Simulation summary

formula & symmetry & system & method & remark & result \\
\hline
C2H3P & Cmc21 & under 3 GPa pressure & rVV10 & - & atomic volume 11 Å^3/atom \\
CaSnSeS & Pmm2 & hole carriers & r2SCAN+SOC & The undoped crystal's own electrons and holes change the coefficient by 10 μV/K or more up to 10¹⁸ per cm³ at 300 K, up to 10¹⁹ at 600 K and up to 10¹⁹ at 900 K, and the second set's often at heavier doping and lower temperature too. Those values hang on the gap, and on giving electrons and holes the same relaxation time. r2SCAN usually makes a gap too narrow. HSE06 gives these bands a gap of 0.13 eV & max. power factor/τ (Seebeck magnitude ≥ 100 μV/K, T = 300 K) 2.2 ×10¹⁰ W/(m K² s); max. power factor/τ (Seebeck magnitude ≥ 100 μV/K, T = 600 K) 8.2 ×10¹⁰ W/(m K² s) \\
Pt3GaSi2 (platinum gallium silicide) & P21/m & - & r²SCAN & - & 450 nm reflectance 48 %; 550 nm reflectance 50 %; 633 nm reflectance 52 %; 650 nm reflectance 53 % \\
LiZnSb & F-43m & - & r²SCAN & - & electron effective mass mn* (density of states) 1.3 m_0; conduction-band effective DOS at 300 K 3.6e+19 cm⁻³; E_CB2 − E_CB1 0.18 eV; effective mass of a hole (m*h) 0.26 m_0; effective hole mass for density of states calculations 0.97 m_0; effective DOS Nv (T = 300 K) 2.4e+19 cm⁻³ \\
Mg2SiO4 & P-3m1 & -2.4% biaxial strain in the (0001) plane, other dimensions held & r²SCAN & - & electron effective mass 0.43 m_0 \\
MnNbO3 (manganese niobium oxide) & R-3c & ferromagnetically ordered & r²SCAN & - & unit-cell edge length a 5.363 Å; c 14.01 Å; density 5.593 g/cm³; mean nearest-neighbour distance 2.039 Å \\
NiTiSiO5 & P21/c & - & r2SCAN+U & - & maximum magnetic moment on an individual atom 1.70 μB; magnetisation μ0M 0.00 T; energy of the lowest non-ferromagnetic order relative to the ferromagnetic state -1 meV per magnetic atom \\
Ti2S & Pnma & - & r²SCAN & - & average volume of titanium atoms by Bader partitioning 12.3 Å^3; average volume of sulfur atoms by Bader partitioning 19.1 Å^3 \\
Ba3CaSe4 (barium calcium selenide) & Cmmm & hole carriers & r2SCAN+SOC & - & thermoelectric power at 300 K and a carrier density of 1e+18 cm⁻³ 525 μV/K; thermoelectric power at 300 K and a carrier density of 1e+19 cm⁻³ 329 μV/K; thermoelectric power at 300 K and a carrier density of 1e+20 cm⁻³ 153 μV/K; thermoelectric power at 300 K and a carrier density of 1e+21 cm⁻³ 65 μV/K \\
Ca2Ni4In3 intermetallic & Cmce & - & Meep, on r2SCAN & - & extinction ratio of the wire-grid polariser at a wavelength of 365 nm 21.8 dB; wire-grid polarizer transmittance at 365 nm 64 % \\
C6H13O3P & P21/m & - & r2SCAN+rVV10 & - & bulk modulus 14 GPa \\
KIn2UBr8 & P2/m & - & r2SCAN+rVV10 & - & convex hull distance ΔE_hull 136 meV per atom; atomisation energy per atom 3.27 eV/atom; density 4.39 g/cm³ \\